[r²SCAN] tetragonal Mg₆CuAg (I4/mmm, no. 139): volume of the unit cell = 311.7 Å³, number of formula units Z = 2, volume per atom = 19.48 Å³
[PBEsol] tetragonal TaNi₂ (I4/mmm, no. 139): volume of the unit cell (6 atoms) = 76.61 Å³, volume per atom = 12.77 Å³
[r²SCAN] IrGeAs (P21/c): volume of the unit cell = 204.6 Å³, number of formula units Z = 4
[HSEsol] monoclinic MgRu(SO₄)₂ (C2/m, no. 12): volume of the unit cell = 260.9 Å³, number of atoms in the cell = 24
[r²SCAN] NbFeP (F-43m): volume of the unit cell = 168.8 Å³, number of atoms in the cell = 12
[r²SCAN] tetragonal LaFeNiP₂ (I4̄m2, no. 119): volume of the unit cell (10 atoms) = 164.9 Å³, volume per atom = 16.49 Å³
[PBEsol] tetragonal CaMgSb₂ (I4/mmm, no. 139): volume of the unit cell (Z = 4) = 426.9 Å³, volume per atom = 26.68 Å³
[optB86b-vdW] monoclinic Sc₂Te₃ (C2/m, no. 12): volume of the unit cell = 588.8 Å³, number of atoms in the cell = 20
[PBEsol] tetragonal ordered Mg₀.₅Cd₀.₅Y (P4mm, no. 99): volume of the unit cell (4 atoms) = 103.9 Å³
[PET-OMat-S (machine-learned potential)] monoclinic TaW₅Nb₂C₆ (Pm, no. 6): volume of the unit cell (14 atoms) = 165.3 Å³
[PET-OMat-S (machine-learned potential)] GaAl3P2Sb2 (Cm): volume of the unit cell = 401.5 Å³, number of atoms in the cell = 16
[PBEsol] tetragonal FrNaSe (P4/nmm, no. 129): volume of the unit cell = 201.5 Å³, number of atoms in the cell = 6
[r²SCAN] tetragonal tungsten bronze K₂LaNb₅O₁₅ (P4/mbm, no. 127): volume of the unit cell (Z = 2) = 624.7 Å³
[MACE-MPA-0 (machine-learned potential)] BeZnSe2 (Pna21): volume of the unit cell = 328.4 Å³, number of atoms in the cell = 16, volume per atom = 20.52 Å³
[r2SCAN+D4] orthorhombic ordered Mg₀.₂₅Cd₀.₇₅S₀.₇₅Te₀.₂₅ (Pmn2₁, no. 31): volume of the unit cell = 425.9 Å³, number of atoms in the cell = 16
[PBEsol] monoclinic ZrTaCo₂ (P2₁/m, no. 11): volume of the unit cell (8 atoms) = 118.3 Å³
[LDA] Cs2PdAuCl5 (P4/mmm): volume of the unit cell (9 atoms) = 241.1 Å³
[BEEF-vdW] tetragonal Cu₂ZnSnSe₄ (I4̄2m, no. 121): volume of the unit cell = 393.8 Å³, number of atoms in the cell = 16, volume per atom = 24.61 Å³
[WC] trigonal ordered Mg₀.₅Cd₀.₂₅Hg₀.₂₅Te (P3m1, no. 156): volume of the unit cell = 270.5 Å³, number of atoms in the cell = 8
[SCAN+rVV10] tetragonal Pd₃In₂ (I4/mmm, no. 139): volume of the unit cell (Z = 2) = 166.2 Å³
[rVV10] rhombohedral TeS₂ (R3̄m, no. 166): volume of the unit cell (hexagonal axes, Z = 3) = 231.0 Å³
[PBEsol] rhombohedral HgGeO₃ (R3̄c, no. 167): volume of the unit cell (hexagonal axes) = 322.6 Å³, number of atoms in the cell = 30
[r²SCAN] cubic WAl (Fd3̄m, no. 227): volume of the unit cell (16 atoms) = 240.6 Å³
[HSEsol] rhombohedral Li₂CaSnGeTe₃Se (R3m, no. 160): volume of the unit cell (hexagonal axes, Z = 3) = 693.9 Å³, volume per atom = 25.70 Å³
[r2SCAN+rVV10] Cs2NiMnS4 (Fddd): volume of the unit cell = 1801 Å³, number of atoms in the cell = 64
[r2SCAN+U] cubic YCu₃Co₄O₁₂ (Im3̄, no. 204): volume of the unit cell = 356.8 Å³, number of formula units Z = 2, volume per atom = 8.920 Å³
[BLYP] B13C2 (R-3m): volume of the unit cell (hexagonal axes) = 341.5 Å³, number of atoms in the cell = 45
[r²SCAN] orthorhombic PbZnS₂ (Pnma, no. 62): volume of the unit cell = 381.4 Å³, number of atoms in the cell = 16
[PBEsol] tetragonal K₄H₃F (I4/mmm, no. 139): volume of the unit cell = 334.5 Å³, number of atoms in the cell = 16
[r2SCAN+D3(BJ)] monoclinic ordered BiTa₀.₅Nb₀.₅O₄ (C2, no. 5): volume of the unit cell = 312.5 Å³, number of atoms in the cell = 24, volume per atom = 13.02 Å³
[r²SCAN] monoclinic ZnSnO₃ (P2/c, no. 13): volume of the unit cell = 222.4 Å³, number of formula units Z = 4
[vdW-DF-cx] hcp Au (P63/mmc): volume of the unit cell = 35.28 Å³, number of atoms in the cell = 2